Calculations on BInP2 [#156] with PBEsol yield a unit cell volume (4 atoms) of 70.93 Å³.
With PBEsol, we obtain for Al4As3Ga2P3 [#156] a unit cell volume of 258.8 Å³ and a number of formula units Z of 1.
Calculations on FeGa2 [#139] with r2SCAN yield a unit cell volume of 80.46 Å³ and a number of atoms in the cell of 6.
With r2SCAN, we obtain for Al2FePt9 [#123] a cell volume V of 176.4 Å³, a number of atoms in the cell of 12 and a volume per atom of 14.70 Å³.
Calculations on Hg2SeTe [P-4m2] with AM05 yield a conventional cell volume of 128.5 Å³ and a number of atoms in the cell of 4.
With MACE-MPA-0+D3(BJ) (machine-learned potential), we obtain for Al2As3B2P [#8] a unit cell volume of 275.4 Å³ and a number of formula units Z of 2.
With PET-OMAD-S (machine-learned potential), we obtain for C3Nb2Zr [#164] a volume of the conventional unit cell (6 atoms) of 69.14 Å³.
With r²SCAN+rVV10, we obtain for USbN [P4/nmm] a unit cell volume of 126.6 Å³ and a number of formula units Z of 2.